Crystal	Space group	Case	Theory	Remark	Result
β-LiAsSe2	-	As vacancy (V(As))	HSE06 hybrid DFT	-	(1+/1−) level relative to the valence band maximum 0.67 eV; (1+/1−) level's depth below the conduction band minimum 0.62 eV
Er2HfS5	Pnma	F on the S site (F(S)), 8d site (0.1, 0.04, 0.66)	HSE06 hybrid DFT	4f levels left out	(1+/0) level relative to the valence band maximum 2.05 eV; (1+/0) level's depth below the conduction band minimum 0.03 eV
Sr3Ga3SbSi2O14	P321	Mn on the Ga site (Mn(Ga))	HSE06 hybrid DFT	-	(1−/3−) level relative to the valence band maximum 5.49 eV; (1−/3−) level's depth below the conduction band minimum 0.02 eV
La2Ti3O9	C2/m	O vacancy (V(O)), Wyck. 2c, x/a = 0, y/b = 0, z/c = 0.5	DD-RSH-CAM	further charges may be stable; The perfect crystal gains by a distortion that a defect or a carrier set off in another calculation, so it is probably unstable at 0 K, and these numbers are for the undistorted form	(2+/1+) level relative to the valence band maximum 4.48 eV; (2+/1+) level's depth below the conduction band minimum 0.00 eV; (1+/0) level relative to the valence band maximum 4.48 eV; (1+/0) level's depth below the conduction band minimum 0.00 eV
anorpiment (As2S3)	-	As vacancy (V(As)), Wyckoff 2i, at 0.06 0.14 0.33 in direct coordinates	r2SCAN+rVV10 with HSE06 band edges	-	(1+/0) level relative to the valence band maximum 0.85 eV; (1+/0) level's depth below the conduction band minimum 1.79 eV; (0/1−) level relative to the valence band maximum 0.95 eV; (0/1−) level's depth below the conduction band minimum 1.69 eV; (1−/3−) level relative to the valence band maximum 2.22 eV; (1−/3−) level's depth below the conduction band minimum 0.42 eV
monoclinic ZrO2	P21/c	Si on Zr's site next to Si on Zr's site	HSE06 hybrid DFT	a level of Si_Zr–Si_Zr may be missing	(1+/0) level relative to the valence band maximum 0.91 eV; (1+/0) level's depth below the conduction band minimum 4.30 eV
monoclinic HfO2	P21/c	Sc on Hf's site	HSE06 hybrid DFT	the host may rearrange around Sc_Hf(+1)	(1+/0) level relative to the valence band maximum 0.27 eV; (1+/0) level's depth below the conduction band minimum 5.42 eV
cubic Sc2O3	Ia-3	Mg on the Sc site adjacent to Mg on the Sc site (Mg(Sc)–Mg(Sc))	HSE06 hybrid DFT	the host may rearrange around Mg_Sc–Mg_Sc(+2); the host may rearrange around Mg_Sc–Mg_Sc(+1)	(2+/1+) level relative to the valence band maximum 0.24 eV; (2+/1+) level's depth below the conduction band minimum 5.45 eV